First-principles data

Q: What does r²SCAN+rVV10 give for Ag2 Ge1 Se4 Sr1 [I222, #23]?
A: The effective mass of electrons along the crystallographic a axis is 0.36 m_e, the electron effective mass along c is 0.39 m_e and the effective mass of electrons along the crystallographic b axis is 0.45 m_e.

Task: estimate the r²SCAN+rVV10 with HSE06 band edges result for the F<sub>Se</sub> defect in Al2 Se4 Sr1 [Cccm, #66] (Wyckoff position 8l (0.24, 0.92, 0), growth limit with the lowest defect formation energy).
Answer: defect formation energy at the valence band maximum (q = +1) -0.55 eV, defect formation energy at the valence band maximum (q = 0) 2.08 eV and defect formation energy at the valence band maximum (q = -1) 4.79 eV

Task: estimate the r2SCAN result for Al1 La8 Mg2 [C2/m, #12].
Answer: rigidity modulus 15.0 GPa, elastic modulus 38.9 GPa, transverse contraction ratio 0.30, theoretical density 5.32 g/cm^3, bulk modulus (K) 31.9 GPa and universal anisotropy index A^U 2.6

Task: estimate the r²SCAN+U result for the (110) face of Mo1 Ni1 O4 [Cmcm, #63] (O-terminated, with Mo and 3 O beneath, from the bulk band edges).
Answer: E<sub>vac</sub> − E<sub>CBM</sub> 6.1 eV

Q: What does r²SCAN+DMFT at 600 K with J = 0.84 eV and a fixed double counting, paramagnetic give for Al5 C6 Cr1 Ta12 [P-62m, #189] (j: 0.84, double counting: fixed, bands: r2scan, kelvin: 600)?
A: The E<sub>g</sub> (DMFT, paramagnetic) is 0.0 eV, the largest long-time local moment (z component, paramagnetic DMFT) is 1.57 μ_B and the maximum root-mean-square z component of the instantaneous local moment in DMFT is 2.63 μ_B.

Task: estimate the r2SCAN result for Au1 Pd6 Sn1 [C2/m, #12].
Answer: colour parameter L* 82, redness (a*) 0.00, colour coordinate b* 5 and metric chroma C*<sub>ab</sub> 5

Q: What does PBEsol+DMFT at 600 K with a fixed double counting give for As1 Mn1 Ni1 [Pnma, #62]?
A: The magnetic-ion share of the DMFT DOS at the gap edge where that share is smaller (0 if gapless or if a wide band sets the gap) is 0.00 % and the mean persistent Mn moment (DMFT) is 3.45 μ_B.

Task: estimate the r2SCAN result for Sb1 Sn1 V6 [Pm-3, #200].
Answer: number of 5s electrons per antimony atom in filled states 1.4, centroid of the occupied Sb 5s PDOS (E<sub>F</sub> = 0) -10.81 eV, number of 5p electrons per antimony atom in filled states 3.7 and centroid of the occupied Sb 5p PDOS (E<sub>F</sub> = 0) -4.35 eV

Task: estimate the r2SCAN result for Ga2 H1 Ni6 [Fm-3m, #225].
Answer: magnetic moment 0.1 μB per atom

Task: estimate the r²SCAN with HSE06 band edges result for the Mg<sub>Al</sub> defect in Al2 Ca2 Hf2 O9 [Pbcn, #60].
Answer: (0/−1) thermodynamic transition level above the valence band edge 1.55 eV and (0/−1) thermodynamic transition level below the conduction band edge 5.30 eV

Task: estimate the r2SCAN result for F14 Sr4 Zn3 [P-62m, #189].
Answer: formation energy relative to the convex hull 6 meV atom⁻¹, cohesive energy of the solid 4.67 eV atom⁻¹ and theoretical density 4.79 g/cm^3

Q: What does r2SCAN give for In4 La1 Sr1 [Imm2, #44]?
A: The elastic constant C<sub>44</sub> is 20.4 GPa, the elastic constant C<sub>55</sub> is 28.8 GPa and the elastic constant C<sub>66</sub> is 35.8 GPa.

Q: What does r²SCAN+rVV10 give for As8 Ca5 [C2/m, #12]?
A: The mean Ca Bader volume is 14.4 Å3 and the mean As Bader volume is 31.8 Å3.

Task: estimate the r2SCAN result for Cr1 Hf2 Na2 S6 [C2/m, #12].
Answer: magnitude of e²qQ/h at the Cr site 24.4 MHz, highest NQR transition frequency for Cr 12.4 MHz, principal EFG component V<sub>zz</sub> at the Hf site -5.22 ×10²¹ V/m², η of the EFG at Hf 0.45, magnitude of e²qQ/h at the Hf site 425 MHz and highest NQR transition frequency for Hf 89.2 MHz

Task: estimate the r2SCAN result for Ca1 Ge1 Mn2 N4 [P3<sub>1</sub>21, #152].
Answer: mean atomic volume 12 Å3/atom

Task: estimate the r2SCAN result for C1 Mn2 Ni4 Zn2 [I4/mmm, #139].
Answer: plasma frequency 2.21 eV, RMS Fermi velocity 3.28 ×10⁵ m/s, interconnect figure of merit ρλ 35.8 ×10⁻¹⁶ Ω m², smallest intraband plasma frequency 2.20 eV, Drude plasma energy (maximum over directions) 2.21 eV and ρλ along the most favorable axis 34.8 ×10⁻¹⁶ Ω m²